formula & symmetry & method & remark & result \\
\hline
AgMg2AlS4 & Pmn21 & HSE06 hybrid DFT & - & unit cell volume (Z = 2) 354.6 Å³ \\
indium aluminum arsenide InAl$_{2}$As$_{3}$ & P3m1 & GGA-PBEsol & - & unit cell volume (6 atoms) 147.4 Å³ \\
intermetallic YScZr$_{6}$Cu$_{4}$ & I4mm & GGA-PBEsol & doubtful: it relaxed to a cell whose proportions differ from the given one's by over 8% & unit cell volume 460.9 Å³; number of formula units Z 2; volume per atom 19.20 Å³ \\
RhAsSe & P213 & r2SCAN meta-GGA & - & unit cell volume (12 atoms) 212.7 Å³ \\
ordered Hf$_{0.75}$Zr$_{0.25}$O$_{2}$ & Cmmm & GGA-PBE & - & unit cell volume (24 atoms) 263.9 Å³ \\
SiO2 & Pna21 & PET-OMat-S (machine-learned potential) & - & unit cell volume 186.2 Å³; number of formula units Z 4 \\
MgZn6S7 & R3m & PET-OMat-S (machine-learned potential) & - & unit cell volume (hexagonal axes) 865.0 Å³; number of formula units Z 3; volume per atom 20.60 Å³ \\
barium magnesium selenide BaMg$_{3}$Se$_{4}$ & Pm$\bar{3}$m & vdW-DF3-opt1 & - & unit cell volume 204.5 Å³; number of atoms in the cell 8 \\
Ga$_{5}$P$_{4}$Sb & R3m & GFN1-xTB (tight binding) & - & unit cell volume (hexagonal axes) 710.7 Å³; number of formula units Z 3; volume per atom 23.69 Å³ \\
Fe3Ni5 & P4/mmm & GGA-PBEsol & - & unit cell volume 85.30 Å³; number of atoms in the cell 8 \\
intermetallic BaMg$_{2}$Ga$_{6}$ & Immm & r2SCAN meta-GGA & - & unit cell volume (Z = 2) 396.1 Å³; volume per atom 22.01 Å³ \\
SrCu2SiSe4 & Ama2 & HSE06 hybrid DFT & - & unit cell volume 754.6 Å³; number of formula units Z 4 \\